Ca5VO6 (C2/m)
functional: r2SCAN+U
S_vib at 50 K: 5 J/(mol K)
S_vib at 100 K: 38 J/(mol K)
S_vib at 200 K: 140 J/(mol K)
S_vib at 298 K: 232 J/(mol K)
S_vib at 600 K: 420 J/(mol K)
S_vib at 1000 K: 569 J/(mol K)

LaMg₂VN₄ (Pmn2₁, #31)
functional: r2SCAN
S_vib at 50 K: 10.4 J/(mol K)
S_vib at 100 K: 34.4 J/(mol K)
S_vib at 200 K: 92.0 J/(mol K)
S_vib at 298 K: 144.0 J/(mol K)
S_vib at 600 K: 260.8 J/(mol K)
S_vib at 1000 K: 357.6 J/(mol K)

Th(HSO4)2(SO4) (P-1)
functional: r2SCAN
S_vib at 50 K: 31 J/(mol K)
S_vib at 100 K: 94 J/(mol K)
S_vib at 200 K: 209 J/(mol K)
S_vib at 298 K: 302 J/(mol K)
S_vib at 600 K: 524 J/(mol K)
S_vib at 1000 K: 720 J/(mol K)

AsP₃ (Pm, #6)
functional: r2SCAN+rVV10
S_vib at 50 K: 7.6 J/(mol K)
S_vib at 100 K: 29.2 J/(mol K)
S_vib at 200 K: 72.8 J/(mol K)
S_vib at 298 K: 106.4 J/(mol K)
S_vib at 600 K: 171.6 J/(mol K)
S_vib at 1000 K: 221.6 J/(mol K)

Ba₂ZrSnO₆ (Fm3̄m, #225)
functional: r2SCAN
S_vib at 50 K: 18 J/(mol K)
S_vib at 100 K: 67 J/(mol K)
S_vib at 200 K: 163 J/(mol K)
S_vib at 298 K: 239 J/(mol K)
S_vib at 600 K: 395 J/(mol K)
S_vib at 1000 K: 518 J/(mol K)

NaP₂ (C2/m, #12)
functional: r2SCAN
S_vib at 50 K: 8.1 J/(mol K)
S_vib at 100 K: 27.6 J/(mol K)
S_vib at 200 K: 61.8 J/(mol K)
S_vib at 298 K: 86.7 J/(mol K)
S_vib at 600 K: 135.3 J/(mol K)
S_vib at 1000 K: 172.8 J/(mol K)

columbite-type nickel(II) metavanadate (NiV2O6)
functional: r2SCAN+U
S_vib at 50 K: 4.5 J/(mol K)
S_vib at 100 K: 24.3 J/(mol K)
S_vib at 200 K: 83.7 J/(mol K)
S_vib at 298 K: 141.3 J/(mol K)
S_vib at 600 K: 270.9 J/(mol K)
S_vib at 1000 K: 378.9 J/(mol K)

Ba4Gd2Cd3S10 (Cmc21)
functional: r2SCAN+rVV10
S_vib at 50 K: 101 J/(mol K)
S_vib at 100 K: 266 J/(mol K)
S_vib at 200 K: 522 J/(mol K)
S_vib at 298 K: 695 J/(mol K)
S_vib at 600 K: 1016 J/(mol K)
S_vib at 1000 K: 1256 J/(mol K)